Calculations on free holes in NbIrS4 [Pmn21] with HSE06+SOC yield a Seebeck coefficient at 600 K (doping 1e+18 per cm³) of 645 μV/K, a Seebeck coefficient at 600 K (doping 1e+19 per cm³) of 476 μV/K, a Seebeck coefficient at 600 K (doping 1e+20 per cm³) of 278 μV/K and a Seebeck coefficient at 600 K (doping 1e+21 per cm³) of 91 μV/K.

With HSE06+SOC, we obtain for electron transport in KPt2S3 [R-3m] a Seebeck coefficient at 600 K (doping 1e+18 per cm³) of -612 μV/K, a Seebeck coefficient at 600 K (doping 1e+19 per cm³) of -415 μV/K, a Seebeck coefficient at 600 K (doping 1e+20 per cm³) of -224 μV/K and a Seebeck coefficient at 600 K (doping 1e+21 per cm³) of -72 μV/K.

Calculations on free holes in YSiTe3 [P-31m] with HSE06+SOC yield a Seebeck coefficient at 600 K (doping 1e+18 per cm³) of 598 μV/K, a Seebeck coefficient at 600 K (doping 1e+19 per cm³) of 401 μV/K, a Seebeck coefficient at 600 K (doping 1e+20 per cm³) of 214 μV/K and a Seebeck coefficient at 600 K (doping 1e+21 per cm³) of 80 μV/K.

With HSE06+SOC, we obtain for free holes in GaNbF6 [R-3] a Seebeck coefficient at 600 K (doping 1e+18 per cm³) of 755 μV/K, a Seebeck coefficient at 600 K (doping 1e+19 per cm³) of 556 μV/K, a Seebeck coefficient at 600 K (doping 1e+20 per cm³) of 359 μV/K and a Seebeck coefficient at 600 K (doping 1e+21 per cm³) of 170 μV/K.

Calculations on electron transport in ZnBeSe2 [Pna21] with HSE06+SOC yield a Seebeck coefficient at 600 K (doping 1e+18 per cm³) of -471 μV/K, a Seebeck coefficient at 600 K (doping 1e+19 per cm³) of -296 μV/K, a Seebeck coefficient at 600 K (doping 1e+20 per cm³) of -196 μV/K and a Seebeck coefficient at 600 K (doping 1e+21 per cm³) of -95 μV/K.

Calculations on electron transport in Li2MgBr4 [Cmmm] with r2SCAN+SOC yield a Seebeck coefficient at 600 K (doping 1e+18 per cm³) of -442 μV/K, a Seebeck coefficient at 600 K (doping 1e+19 per cm³) of -249 μV/K and a Seebeck coefficient at 600 K (doping 1e+20 per cm³) of -91 μV/K.

With HSE06+SOC, we obtain for free holes in BaAgGaF6 [P312] (remark: The holes are so heavy that they may hop rather than move in bands, which the calculation assumes) a Seebeck coefficient at 600 K (doping 1e+18 per cm³) of 866 μV/K, a Seebeck coefficient at 600 K (doping 1e+19 per cm³) of 667 μV/K, a Seebeck coefficient at 600 K (doping 1e+20 per cm³) of 469 μV/K and a Seebeck coefficient at 600 K (doping 1e+21 per cm³) of 269 μV/K.

With HSE06+SOC, we obtain for electron transport in NiN2Se2 [C2/m] a Seebeck coefficient at 600 K (doping 1e+18 per cm³) of -45 μV/K, a Seebeck coefficient at 600 K (doping 1e+19 per cm³) of -192 μV/K, a Seebeck coefficient at 600 K (doping 1e+20 per cm³) of -354 μV/K and a Seebeck coefficient at 600 K (doping 1e+21 per cm³) of -175 μV/K.